r²SCAN predicts that tetragonal MnPd$_{12}$Cu$_{3}$ in P4/mmm (remark: metallic, and in good metals electrons carry most of the heat) has a K/μ of 3.31, a longitudinal wave speed c$_{L}$ of 4.71 km s⁻¹, a v$_{t}$ of 2.19 km s⁻¹, a Debye-averaged speed of sound of 2.46 km s⁻¹, a Θ$_{D}$ of 302 K and a minimum phonon thermal conductivity of 0.86 W m-1 K-1.

r2SCAN+U gives the (001) surface of Na2Ni(SO4)2·4H2O in P21/c (ending in O over H, from the bulk band edges) a valence band maximum below the vacuum level of 7.22 eV.

r²SCAN predicts that rhombohedral Ba$_{3}$Ga(BO$_{3}$)$_{3}$ in R-3 has a 298 K rms displacement ⟨u_c²⟩^(1/2) of oxygen atoms of 0.083 Å and an rms thermal displacement of O atoms normal to the c axis at 298 K of 0.091 Å.

r²SCAN predicts that Mg4Ag2Ga3 in C2/m has a hyperbolic bandwidth of 0.00 eV and a ⟨ε$_{2}$^inter⟩ (800–2500 nm) of 65.

r²SCAN gives the orthorhombic La$_{5}$CuTi$_{2}$O$_{7}$S$_{5}$(001) surface in Pmm2 an E$_{surf}$ of 0.40 J/m².

r²SCAN gives YSc4Zr in Amm2 a V$_{zz}$ at the Y nucleus of -2.93 ×10²¹ V/m², a η$_{Q}$(Y) of 0.12, a V$_{zz}$ at the Zr nucleus of -4.43 ×10²¹ V/m², a η$_{Q}$(Zr) of 0.77, a Zr NQCC (absolute value) of 18.8 MHz and a highest-frequency Zr NQR line of 5.18 MHz.

r²SCAN predicts that AgAuZnAl in F-43m has a reflectance (λ = 450 nm) of 66 %, a reflectance (λ = 550 nm) of 66 %, a reflectance (λ = 633 nm) of 66 % and a reflectance (λ = 650 nm) of 66 %.

r2SCAN with HSE06 band edges predicts that the point defect $\mathrm{Lu_{i}}$ in monoclinic LuNbO$_{4}$ in P2/c has a (2+/3+) level relative to the valence band maximum of 3.39 eV and a (2+/3+) level's depth below the conduction band minimum of 1.58 eV.

r²SCAN gives orthorhombic MnIr$_{4}$Ga$_{3}$ in Pmmm a net magnetization of 0.00 Bohr magnetons per atom.

r2SCAN+U predicts that monoclinic MnHP$_{2}$O$_{7}$ in P2$_{1}$/c has a computed E$_{gap}$ of 2.16 eV.

a dielectric-dependent hybrid with spin–orbit coupling predicts that the β-Al$_{1.25}$In$_{0.25}$Ga$_{0.5}$O$_{3}$/β-Al$_{1.5}$Ga$_{0.5}$O$_{3}$ interface (substrate: β-Al$_{1.5}$Ga$_{0.5}$O$_{3}$(001)) has a conduction band lineup (β-Al$_{1.5}$Ga$_{0.5}$O$_{3}$ measured from β-Al$_{1.25}$In$_{0.25}$Ga$_{0.5}$O$_{3}$) of 0.761 eV, a computed band gap of β-Al$_{1.25}$In$_{0.25}$Ga$_{0.5}$O$_{3}$ of 6.086 eV and a computed band gap of β-Al$_{1.5}$Ga$_{0.5}$O$_{3}$ of 7.041 eV.

r²SCAN gives orthorhombic CaCo$_{5}$P$_{3}$ in Cmcm a PDOS(E$_{F}$) of calcium 3d orbitals per eV per atom of Ca of 0.10, a PDOS(E$_{F}$) of cobalt 3d orbitals per eV per atom of Co of 0.50 and a PDOS(E$_{F}$) of phosphorus 3p orbitals per eV per atom of P of 0.10.

r²SCAN gives a-Al–Si–Ta–O (18.2 at.% Al, 8.4 at.% Si, 8.4 at.% Ta and 65 at.% O) (remark: a learned potential made the glass) a computed band gap including tail states of 3.913 eV.

r²SCAN gives tetragonal CaTi$_{2}$Ir$_{2}$ in I4/mmm a lowest Γ-point phonon frequency excluding acoustic modes (imaginary reported as negative) of 110.5 cm⁻¹.

r²SCAN predicts that orthorhombic HfNbRu$_{2}$ in Pmma has a total spin magnetic moment with spin-orbit coupling of 0.28 μB per formula unit.

r2SCAN+rVV10 gives monoclinic SrYCuSe$_{3}$ in P2$_{1}$/m an E$_{hull}$ of 21 meV per atom, a crystal binding energy relative to isolated atoms of 4.88 eV per atom and a mass per unit volume of 5.27 g/cc.

r2SCAN-L predicts that tetragonal MnTe in P4/nmm (remark: not the ground state; doubtful) has a mean magnitude of the group velocity on the Fermi surface of 2.228 10⁵ m/s.

a learned potential predicts that a-GeSiTeS (atomic ratio Ge:Si:Te:S = 40:19:32.8:8.2) has a ρ$_{mass}$ of 4.513 g/cc, a number density n of 34.458 atoms/nm³ and an average coordination number of 3.213.

r2SCAN+rVV10 predicts that monoclinic K$_{2}$ErBiTe$_{4}$ in P2/m has a minimum erbium–tellurium bond distance d$_{min}$ of 3.07 Å, a minimum bismuth–tellurium bond distance d$_{min}$ of 3.14 Å and a minimum potassium–tellurium bond distance d$_{min}$ of 3.46 Å.

r²SCAN gives orthorhombic Sc$_{2}$Pt$_{4}$Si$_{3}$ in Cmce a DOS at E$_{F}$ of 0.31 per eV per atom.

r2SCAN+SOC predicts that tetragonal SrTiSb in I4/mmm has a volume of 27.7 A^3/atom.

r²SCAN gives tetragonal Y$_{2}$Hf$_{3}$Ge$_{4}$ in P4$_{1}$2$_{1}$2 an average atomic basin volume of yttrium from Bader analysis of 16.0 Å^3, an average atomic basin volume of hafnium from Bader analysis of 16.3 Å^3 and an average atomic basin volume of germanium from Bader analysis of 25.7 Å^3.

r2SCAN with HSE06 band edges gives largely disordered Mo$_{3}$La on HfSiO$_{4}$, interfacial oxygen 2 nm⁻² (remark: a learned potential made the glass; doubtful) a p-type barrier height of 4.861 eV.

r²SCAN gives the ($\mathrm{Hf_{Al}}$–$\mathrm{Hf_{Al}}$) defect complex in α-Al$_{2}$O$_{3}$ in R-3c (remark: some electrons of Hf_Al–Hf_Al(-3) may be the host's own) a (3−/2−) level relative to the valence band maximum of 7.06 eV.